YCo2RhB2 (Cmmm) by r2SCAN meta-GGA => ħω_p 3.12 eV, v_F,rms 4.11 ×10⁵ m/s, electrical resistivity times electron MFP 22.7 ×10⁻¹⁶ Ω m², smallest intraband plasma frequency 2.18 eV, largest principal plasma frequency 4.34 eV, figure of merit ρλ along the optimal transport axis 12.5 ×10⁻¹⁶ Ω m²
AcPtAl4Si2 (P4/mmm) by r2SCAN meta-GGA => ħω_p 4.09 eV, v_F,rms 6.70 ×10⁵ m/s, electrical resistivity times electron MFP 21.8 ×10⁻¹⁶ Ω m², smallest intraband plasma frequency 2.33 eV, largest principal plasma frequency 4.73 eV, figure of merit ρλ along the optimal transport axis 17.1 ×10⁻¹⁶ Ω m²
Mn3Ge (Pmmn) by r2SCAN meta-GGA => ħω_p 3.17 eV, v_F,rms 3.15 ×10⁵ m/s, electrical resistivity times electron MFP 16.5 ×10⁻¹⁶ Ω m², smallest intraband plasma frequency 2.63 eV, largest principal plasma frequency 3.53 eV, figure of merit ρλ along the optimal transport axis 13.3 ×10⁻¹⁶ Ω m²
Cu4InSc5 (P4/mmm) by r2SCAN meta-GGA => ħω_p 4.55 eV, v_F,rms 4.70 ×10⁵ m/s, electrical resistivity times electron MFP 11.5 ×10⁻¹⁶ Ω m², smallest intraband plasma frequency 3.96 eV, largest principal plasma frequency 4.82 eV, figure of merit ρλ along the optimal transport axis 10.2 ×10⁻¹⁶ Ω m²
Co3Ga (I4/mmm) by r2SCAN meta-GGA => ħω_p 6.29 eV, v_F,rms 5.52 ×10⁵ m/s, electrical resistivity times electron MFP 9.10 ×10⁻¹⁶ Ω m², smallest intraband plasma frequency 6.10 eV, largest principal plasma frequency 6.66 eV, figure of merit ρλ along the optimal transport axis 8.66 ×10⁻¹⁶ Ω m²
Ca4SrZn2 (P21/m) by r2SCAN meta-GGA => ħω_p 2.15 eV, v_F,rms 2.83 ×10⁵ m/s, electrical resistivity times electron MFP 33.1 ×10⁻¹⁶ Ω m², smallest intraband plasma frequency 1.93 eV, largest principal plasma frequency 2.31 eV, figure of merit ρλ along the optimal transport axis 29.6 ×10⁻¹⁶ Ω m²
SrNb2F11 (Ibam) by r2SCAN meta-GGA => ħω_p 0.39 eV, v_F,rms 1.19 ×10⁵ m/s, electrical resistivity times electron MFP 402 ×10⁻¹⁶ Ω m², smallest intraband plasma frequency 0.07 eV, largest principal plasma frequency 0.59 eV, figure of merit ρλ along the optimal transport axis 181 ×10⁻¹⁶ Ω m²
ScPd2Sn2 (Pmmn) by r2SCAN meta-GGA => ħω_p 3.85 eV, v_F,rms 5.98 ×10⁵ m/s, electrical resistivity times electron MFP 21.2 ×10⁻¹⁶ Ω m², smallest intraband plasma frequency 2.24 eV, largest principal plasma frequency 4.69 eV, figure of merit ρλ along the optimal transport axis 15.3 ×10⁻¹⁶ Ω m²
Ca3Co4P4 (I-43m) by r2SCAN meta-GGA => ħω_p 2.27 eV, v_F,rms 3.21 ×10⁵ m/s, electrical resistivity times electron MFP 31.8 ×10⁻¹⁶ Ω m², transport spin polarization 98 %
AlRh8 (I4/mmm) by r2SCAN meta-GGA => ħω_p 4.61 eV, v_F,rms 3.11 ×10⁵ m/s, electrical resistivity times electron MFP 8.02 ×10⁻¹⁶ Ω m², smallest intraband plasma frequency 4.48 eV, largest principal plasma frequency 4.86 eV, figure of merit ρλ along the optimal transport axis 7.05 ×10⁻¹⁶ Ω m²
Al4Ca2NiSn2 (I4/mmm) by r2SCAN meta-GGA => ħω_p 2.44 eV, v_F,rms 3.84 ×10⁵ m/s, electrical resistivity times electron MFP 35.8 ×10⁻¹⁶ Ω m², smallest intraband plasma frequency 1.84 eV, largest principal plasma frequency 2.69 eV, figure of merit ρλ along the optimal transport axis 30.3 ×10⁻¹⁶ Ω m²
Sc3RhAu2 (P4/mmm) by r2SCAN meta-GGA => ħω_p 5.36 eV, v_F,rms 5.93 ×10⁵ m/s, electrical resistivity times electron MFP 10.7 ×10⁻¹⁶ Ω m², smallest intraband plasma frequency 4.46 eV, largest principal plasma frequency 5.75 eV, figure of merit ρλ along the optimal transport axis 9.45 ×10⁻¹⁶ Ω m²